DFT results

Calculations on BaGa5Si3 in P21/m, #11 with a learned potential, harmonic, at constant volume, without any electrons' part, on a structure that the potential relaxed and DFT didn't yield a MLIP harmonic C_V(298 K) of 203.4 J/(mol K).

Calculations on the (001) face of TaRh in P4/nmm, #129 (6.0 Å thick layer) with PBEsol+DMFT yield a Sommerfeld coefficient γ of 8.076 mJ/(mol K²).

With PBEsol+DMFT, we obtain for YNiHgSn2 in I-4m2, #119 a Sommerfeld coefficient γ of 3.825 mJ/(mol K²).

With PBEsol+DMFT, we obtain for Mo3VSe3Te5 in P3m1 (at 3 GPa) a Sommerfeld coefficient γ of 21.73 mJ/(mol K²).

Calculations on Mn2Ge in P63/mmc, #194 with DFT (r2SCAN) yield a mean atomic volume V_at (T = 300 K) of 14.68 Å^3/atom, a mass density at 300 K of 6.88 g cm⁻³, a static bulk modulus B_0 of 84 GPa, a B(0 K) of 82 GPa, a B(300 K) of 78 GPa and a C_p(300 K) of 73.5 J/(mol K).

Calculations on MoWO3 in R3c with PBEsol+DMFT yield a Sommerfeld coefficient γ of 0.810 mJ/(mol K²).

Calculations on CuAuSn in F-43m, #216 with DFT-PBEsol yield a lowest zone-center optical phonon frequency (negative if imaginary) of 104.8 cm-1, a mean linear expansion coefficient α at 300 K of 16.22 ppm/K, a Grüneisen coefficient at a temperature of 300 K of 2.351, a constant-pressure heat capacity (Cp) at 300 K of 75.78 J/(mol K) and an entropy at 298.15 K of 134.10 J/(mol K).

With r2SCAN+rVV10, we obtain for Cs2Li2VTe4 in C222 an energy above the ground-state hull of 8 meV atom⁻¹, an energy of cohesion of 3.22 eV atom⁻¹, a DOS at the Fermi level of 0.17 per eV per atom, a Sommerfeld constant without mass enhancement of 3.60 mJ/(mol K²), a density of 4.39 g cm⁻³ and an E_form (SOC) of -1.017 eV atom⁻¹.

Calculations on Ca2Ni2Zn3 in C2/m with DFT (r2SCAN) yield an energy above the ground-state hull of 0.0 meV atom⁻¹, an energy of cohesion of 2.83 eV atom⁻¹, a DOS at the Fermi level of 0.51 per eV per atom, a Sommerfeld constant without mass enhancement of 8.40 mJ/(mol K²) and a density of 5.19 g cm⁻³.

With r2SCAN+rVV10, we obtain for BiIn2CrS6 in P21/m, #11 an energy above the ground-state hull of 128 meV atom⁻¹, an energy of cohesion of 3.65 eV atom⁻¹, a DOS at the Fermi level of 0.09 per eV per atom, a Sommerfeld constant without mass enhancement of 2.2 mJ/(mol K²), a density of 4.85 g cm⁻³ and an E_form (SOC) of -0.611 eV atom⁻¹.

Calculations on V2O(BO3) in P21/c with r2SCAN+U yield an energy above the ground-state hull of 7 meV atom⁻¹, a DOS at the Fermi level of 0.36 per eV per atom, a Sommerfeld constant without mass enhancement of 5.88 mJ/(mol K²) and a density of 4.29 g cm⁻³.

With DFT (r2SCAN), we obtain for NaErS2 in R-3m, #166 a constant-volume heat capacity (Cv, 50 K) of 24.4 J/(mol K), a constant-volume heat capacity (Cv, 100 K) of 58.8 J/(mol K), a constant-volume heat capacity (Cv, 200 K) of 85.6 J/(mol K), a constant-volume heat capacity (Cv, 298 K) of 92.8 J/(mol K), a constant-volume heat capacity (Cv, 600 K) of 98.0 J/(mol K) and a constant-volume heat capacity (Cv, 1000 K) of 99.2 J/(mol K).

With r2SCAN+U, we obtain for perovskite YMnO3 a phonon entropy S_ph(50 K) of 4.0 J/(mol K), a phonon entropy S_ph(100 K) of 19.5 J/(mol K), a phonon entropy S_ph(200 K) of 58.5 J/(mol K), a phonon entropy S_ph(298 K) of 93.5 J/(mol K), a phonon entropy S_ph(600 K) of 170.0 J/(mol K) and a phonon entropy S_ph(1000 K) of 231.0 J/(mol K).

Calculations on Co3RhPt12 in P4/mmm, #123 with DFT (r2SCAN) yield an energy above the ground-state hull of 5 meV atom⁻¹, an energy of cohesion of 5.59 eV atom⁻¹, a DOS at the Fermi level of 0.99 per eV per atom, a Sommerfeld constant without mass enhancement of 37.3 mJ/(mol K²), a density of 18.61 g cm⁻³ and an E_form (SOC) of -0.092 eV atom⁻¹.

With r2SCAN+rVV10, quasi-harmonic to first order, at constant pressure, with the electrons' part, if any, we obtain for ZnGaAsS in R3m, #160 a C_P (r²SCAN, T = 300 K) of 92.0 J/(mol K).

With DFT (r2SCAN), we obtain for Ti8Pt7Al15 in Imm2, #44 an energy above the ground-state hull of 0.0 meV atom⁻¹, an energy of cohesion of 5.25 eV atom⁻¹, a DOS at the Fermi level of 0.13 per eV per atom, a Sommerfeld constant without mass enhancement of 9.3 mJ/(mol K²), a density of 7.74 g cm⁻³ and an E_form (SOC) of -0.878 eV atom⁻¹.